Calculated properties

Cu5Ca (space group No. 191) (element: Ca) was studied in r²SCAN, harmonic, at constant volume, where its harmonic heat capacity at 298 K by r2SCAN equals 141.6 J/(mol K).
Within r²SCAN, harmonic, at constant volume, Ga3K (space group No. 119) (element: K) is found to have a harmonic heat capacity at 298 K by r2SCAN of 96.0 J/(mol K).
Within r²SCAN, harmonic, at constant volume, Cu4BaO4 (space group No. 125) is found to have a harmonic heat capacity at 298 K by r2SCAN of 188.1 J/(mol K).
Ni6GeSi (space group No. 225) was studied in r²SCAN, harmonic, at constant volume, where its harmonic heat capacity at 298 K by r2SCAN equals 181.6 J/(mol K).
Pt7ScCa2P3 (space group No. 119) (element: P) was studied in r²SCAN, harmonic, at constant volume, where its harmonic heat capacity at 298 K by r2SCAN equals 300 J/(mol K).
Within harmonic phonons (r²SCAN, with PBEsol+U's Born charges), Mg2MnC3N6 (space group No. 164) is found to have a harmonic heat capacity at 298 K by r2SCAN of 196 J/(mol K).
Mg2HgZn2Se5 (space group I-4m2) (element: Hg) was studied in r²SCAN, harmonic, at constant volume, where its harmonic heat capacity at 298 K by r2SCAN equals 235 J/(mol K).
Within r²SCAN, harmonic, at constant volume, ScLi2HO2 (space group No. 164) (element: H) is found to have a harmonic heat capacity at 298 K by r2SCAN of 106.8 J/(mol K).